Simulation summary

compound & symmetry & case & functional & remark & energy of formation [eV/atom] & experiment \\
\hline
TiB3 & R-3m & - & LDA & doubtful: it includes the strain energy of another functional's geometry & -0.60 & - \\
Rb$_{4}$NbO$_{4}$ & C2/m & - & r2SCAN & - & -1.76 & - \\
HfZr₂SeSTe₄ & Cm, monoclinic & - & r2SCAN+D3(BJ) & - & -1.25 & - \\
GeIn2S4 & I-4m2 & - & r2SCAN & - & -0.46 & - \\
Hf2CuN & Cmcm & - & r2SCAN & - & -1.05 & - \\
Ti$_{2}$MoRu & P4/mmm & - & SCAN & - & -0.50 & - \\
Ba2Mg & I4/mmm & - & r2SCAN & - & -0.04 & - \\
V2SnSb & Pmma & 2 + 2 superlattice & SevenNet-l3i5 (machine-learned potential) & - & -0.13 & - \\
CsCeSeS & P-6m2 & - & r2SCAN+rVV10 & - & -2.08 & - \\
CaFeOS & P6$_{3}$mc & - & r2SCAN & - & -1.90 & - \\
Sc$_{2}$MnGa & P4/mmm & - & MS-B86bl & - & -0.34 & - \\
ZnRh$_{2}$Se$_{4}$ & C2/m & - & PBEsol & - & -0.41 & - \\
MnNH·NH₃ & P2₁/c, monoclinic & - & r2SCAN+U+rVV10 & - & -0.35 & - \\
La2PtCu & Amm2 & - & r2SCAN & - & -0.72 & - \\
Sc$_{4}$PdIn$_{3}$ & P4/mmm & - & r2SCAN & - & -0.63 & - \\
Co$_{2}$HfSi$_{2}$ & I4/mmm & - & r2SCAN+rVV10 & doubtful: it includes the strain energy of another functional's geometry & -0.73 & - \\
RaZnPF & P4/nmm & - & LAK & doubtful: it includes the strain energy of another functional's geometry & -2.05 & - \\
ScGaInAlN4 & Pm & 1 + 1 superlattice & LDA & doubtful: it includes the strain energy of another functional's geometry & -1.30 & - \\
Zr3B4 & Immm & - & r2SCAN & - & -0.88 & - \\
LaV$_{2}$Si$_{2}$C & P4/mmm & - & r2SCAN & - & -0.67 & - \\
Ti$_{3}$Pt$_{3}$GeSi$_{2}$ & Imm2 & - & PBEsol & - & -0.96 & - \\
AlSb & - & - & PET-MAD (a learned potential that was trained on r2SCAN), at its own relaxed structure and not DFT's & - & -0.26 & formation enthalpy -50.2 kJ/mol (zincblende, 300 K) \\
CsCl-type LaMg & - & - & PBEsol & - & -0.09 & formation enthalpy -17.991 kJ/mol (298 K) \\
Cs6US6 & R-3 & - & r2SCAN+rVV10 & - & -1.49 & - \\